| Compound | Symmetry | System | Method | Remark | Result |
|---|---|---|---|---|---|
| Ba3Ir2NbO9 | P6_3/mmc, #194 | - | DFT-r2SCAN | - | hull distance 5 meV per atom; cohesive energy E_c 5.86 eV atom⁻¹; ρ 8.33 g/cc; ΔH_f (incl. SOC) -2.382 eV atom⁻¹ |
| ScAg4In | F-43m, #216 | - | DFT-r2SCAN | - | nearest-neighbour spacing d(Ag–Ag) 2.72 angstrom; Ag–In nearest-neighbor distance 3.20 angstrom; Sc–Ag nearest-neighbor distance 3.20 angstrom |
| sillenite-type bismuth silicon oxide | - | Eu_Bi defect | r2SCAN with HSE06 band edges | - | ZPL for capture of a valence-band hole (initial charge state -1) 2.37 eV; free-to-bound emission peak (radiative hole capture, initial q = -1) 1.78 eV |
| Sc3WO7 | C222_1, #20 | - | DFT-HSE06 | - | size of the largest magnetic moment inside any tungsten atomic sphere 0.39 Bohr magnetons |
| CaZnAsI | R-3m | - | PET-OMat-S+D3(BJ) (machine-learned potential) | - | mean atomic volume 27 Å^3/atom |
| Ba2MgBi2 | Cmc2_1, #36 | - | r2SCAN+rVV10 | - | average frequency weighted by the Ba partial VDOS 78 1/cm; average frequency weighted by the Mg partial VDOS 189 1/cm; average frequency weighted by the Bi partial VDOS 69 1/cm |
| a-Ti0.44Sc0.31Ta0.25Ox | - | - | r2SCAN+rVV10 | a learned potential made the glass | mass density 5.210 g/cc; elastic modulus 115.208 GPa; avg. CN of cations 5.799; average bond distance 2.011 angstrom; formation energy per atom -3.369 eV atom⁻¹ |
| CoS | F-43m | - | DFT-HSE06 | - | DOS near E_F (about ±0.2 eV) 0.837 states/eV per atom; average v_F 6.093 10⁵ m/s |
| vanadium(V) oxide (V2O5) | C2/m, #12 | Vac_O defect, site 4i at 0.15 0 0.48 | r2SCAN+rVV10 with HSE06 band edges | further charges may be stable | emission FWHM at 300 K for hole capture in charge state +1 0.59 eV |
| NaTlPuCl6 | P-31c | - | r2SCAN+U | - | principal component of the electric field gradient at the chlorine site 6.20 ×10²¹ V/m²; asymmetry parameter η of the Cl EFG tensor 0.48; size of the Cl NMR quadrupolar coupling C_Q 12.2 MHz; highest pure quadrupole resonance frequency of chlorine 6.35 MHz |
| LaMnInS3 | P2_1/m, #11 | - | r2SCAN+rVV10 | - | size of the Mn NMR quadrupolar coupling C_Q 34.4 MHz; highest pure quadrupole resonance frequency of manganese 9.45 MHz; principal component of the electric field gradient at the indium site -7.18 ×10²¹ V/m²; asymmetry parameter η of the In EFG tensor 0.35; size of the In NMR quadrupolar coupling C_Q 134 MHz; highest pure quadrupole resonance frequency of indium 22.1 MHz |
| HfAuAg2 | I4/mmm | - | DFT-PBEsol | - | lowest zone-center optical phonon frequency (negative if imaginary) 103.0 1/cm; phonon-limited in-plane resistivity ρ_ab at 300 K 22.93 uOhm cm; ρ_c (phonon-limited, 300 K) 53.17 uOhm cm; total EPC strength λ 0.455; electronic mean free path at T = 300 K 5.478 nm |
| Ti2Si2O7 | Fdd2, #43 | u: 5.7, double counting: following, bands: r2scan, kelvin: 600 | r2SCAN+DMFT at 600 K with U = 5.7 eV | - | magnetic-ion contribution to the states at the poorer edge of the DMFT gap (0 if there is no gap or a wide band sets it) 92 % |
| dimolybdenum nitride (Mo2N) | R-3m, #166 | at 4 GPa | DFT-r2SCAN | without LO-TO splitting | top zone-centre optical mode 638 1/cm |
| Tl2BiP2S7 | C2/c, #15 | - | r2SCAN+rVV10 | - | C46 1.2 GPa |
| Li2UMo2O10 | P-1, #2 | - | DFT-r2SCAN | - | K/μ 1.45; longitudinal wave speed c_L 3.19 km s⁻¹; shear sound velocity 1.91 km s⁻¹; mean sound velocity v_m 2.12 km s⁻¹; T_Debye 254 K; minimum phonon thermal conductivity 0.64 W m-1 K-1 |
| PdIr2S4 | Pnma | - | r2SCAN shifted to the HSE06 gap | - | refractive index in the long-wavelength limit 3.75; ion-clamped dielectric constant 14.1; 589 nm refractive index 4.43; double refraction at long wavelengths 0.417; birefringence at 589 nm 0.319; direct absorption edge (α = 1 μm⁻¹) 1.47 eV |
| Ir5Au | P4/mmm, #123 | - | DFT-HSE06 | doubtful: it includes the strain energy of another functional's geometry | formation energy per atom 0.2 eV atom⁻¹ |
| Pt3As2 | Ibam, #72 | - | DFT-r2SCAN | - | Pt 5d orbital occupancy per atom 8.8; E_F-referenced center of mass of the occupied Pt 5d partial DOS -3.65 eV; As 4s orbital occupancy per atom 1.7; E_F-referenced center of mass of the occupied As 4s partial DOS -11.68 eV; As 4p orbital occupancy per atom 3.3; E_F-referenced center of mass of the occupied As 4p partial DOS -4.82 eV |
| ordered CdSe0.5S0.5 | I-42d, #122 | - | r2SCAN+rVV10 | without LO-TO splitting | top zone-centre optical mode 282 1/cm |
| LaInSe2 | Amm2 | - | r2SCAN+rVV10 | - | average La Bader charge 1.72 e; average In Bader charge 0.54 e; average Se Bader charge -1.13 e |
| SRO (SrRuO3) | P2_1/m, #11 | at 300 K | DFT-r2SCAN | - | frequency below which phonons contribute 50% of κ_L in 100 nm grains 103 1/cm; frequency below which phonons contribute 90% of κ_L in 100 nm grains 253 1/cm |
| InZr3Te6 | P2_1/m, #11 | - | r2SCAN+rVV10 | - | Zr–Te nearest-neighbor distance 2.85 angstrom; In–Te nearest-neighbor distance 3.20 angstrom |
| Y6AsP3S2 | C2/m, #12 | - | DFT-r2SCAN | metallic, and in good metals electrons carry most of the heat | K/μ 1.44; longitudinal wave speed c_L 6.11 km s⁻¹; shear sound velocity 3.67 km s⁻¹; mean sound velocity v_m 4.06 km s⁻¹; T_Debye 427 K; minimum phonon thermal conductivity 0.93 W m-1 K-1 |